DFT results

1. MnNiO2F2 (P2/c): DFT-HSE06 sizes of the largest moments within atomic spheres (Mn) 2.55 μB, sizes of the largest moments within atomic spheres (Ni) 1.73 μB
2. BaCs2P2O7 (R-3m), nonmagnetic calculation: DFT-r2SCAN density 3.99 g/cm³, cohesive energy 5.16 eV/atom
3. Au4PdTi (P2_1/m): DFT-r2SCAN states at Fermi level with spin-orbit coupling 0.55 per eV per atom
4. VCaBaF7 (P2_1/c): r2SCAN+U bulk over shear modulus 2.41, longitudinal sound speed 4.58 km/s, transverse sound speed 2.37 km/s, mean sound speed 2.65 km/s, Debye temperature 325 K, minimum lattice thermal conductivity 0.88 W/(m K)